According to PBEsol, orthorhombic AlRu3Mo4 (Pmmm, orthorhombic) has a unit cell volume (8 atoms) of 117.1 Å³ and a volume per atom of 14.64 Å³.

According to r²SCAN+rVV10, tetragonal In2NaTe4 (I422, tetragonal) has a unit cell volume (14 atoms) of 473.3 Å³.

At the PBE0 level, stannite CdAg2GeSe4 shows a unit cell volume of 426.1 Å³ and a number of formula units Z of 2.

According to r²SCAN+D3(BJ), tetragonal ZrHf2GeO8 (I-4, tetragonal) has a unit cell volume (Z = 2) of 258.9 Å³ and a volume per atom of 10.79 Å³.

According to r²SCAN, tetragonal Zn4CuPd3 (P4/mmm, tetragonal) has a unit cell volume (Z = 1) of 108.5 Å³ and a volume per atom of 13.56 Å³.

At the EAM (force field) level, tetragonal Al2Zr3 (P42/mnm, tetragonal) shows a unit cell volume (20 atoms) of 421.5 Å³.

At the optB88-vdW level, tetragonal BiHgCaF (P4/nmm, tetragonal) shows a unit cell volume of 181.8 Å³ and a number of formula units Z of 2.

At the PBEsol level, orthorhombic Ru2CdP (Cmcm, orthorhombic) shows a unit cell volume of 239.2 Å³ and a number of atoms in the cell of 16.

At the r²SCAN level, orthorhombic Al6Pd5Mg (Cmmm, orthorhombic) shows a unit cell volume (Z = 2) of 351.8 Å³.

At the r²SCAN level, orthorhombic Al6Ir5Rh (Cmmm, orthorhombic) shows a unit cell volume of 321.1 Å³ and a number of atoms in the cell of 24.

According to r²SCAN+U+rVV10, monoclinic VBa2Cl6 (P21/c, monoclinic) has a unit cell volume (Z = 2) of 488.3 Å³ and a volume per atom of 27.13 Å³.

At the optB88-vdW level, B2 ruthenium monoaluminide shows a unit cell volume (Z = 1) of 27.47 Å³.

According to r²SCAN+rVV10, hexagonal AuK3Rb2P2 (P63/mmc, hexagonal) has a unit cell volume of 530.9 Å³ and a number of formula units Z of 2.

According to r²SCAN+U, FrFeF4 (Pmma) has a unit cell volume (Z = 2) of 206.9 Å³.

At the r²SCAN+rVV10 level, Pb7Sb2F20 (P21/m) shows a unit cell volume (58 atoms) of 941.3 Å³ and a volume per atom of 16.23 Å³.

At the LDA level, orthorhombic In2O3 (indium sesquioxide) (Pnma, orthorhombic) shows a unit cell volume of 229.2 Å³ and a number of formula units Z of 4.